Formula	Symmetry	Theory	Remark	Energy of the lowest plasmon for the best-conducting or the mean polarisation [eV]
Co2Dy3Ga9	Immm	r²SCAN, for the best-conducting or the mean polarisation	above a zero of ε1 at 0.45 eV that is too damped to count	14.84
Na3Cd4	Immm	r²SCAN+rVV10, for the best-conducting or the mean polarisation	-	7.87